{"compound": "PdRhSe4", "space_group": "P2/m", "method": "r²SCAN+rVV10", "d_interlayer (bulk) [angstrom]": 4.96, "shortest interlayer contact [angstrom]": 2.99}